formula & method & result \\
\hline
HfS$_{2}$/PdS$_{2}$ bilayer & r2SCAN+rVV10 with HSE06 band edges & conduction band offset ΔE$_{c}$ (positive if lower in PdS$_{2}$) -0.843 eV \\
Mo$_{0.75}$W$_{0.25}$S$_{2}$/ZrS$_{2}$ bilayer & r2SCAN+rVV10 with HSE06 band edges & conduction band offset ΔE$_{c}$ (positive if lower in ZrS$_{2}$) 0.868 eV \\
InSe/MgPSe$_{3}$ bilayer & r2SCAN+rVV10 with HSE06 band edges & conduction band offset ΔE$_{c}$ (positive if lower in MgPSe$_{3}$) -0.505 eV \\
MoSe$_{2}$/Sb$_{2}$Te$_{3}$ bilayer & r2SCAN+rVV10 with HSE06 band edges & conduction band offset ΔE$_{c}$ (positive if lower in Sb$_{2}$Te$_{3}$) 0.635 eV \\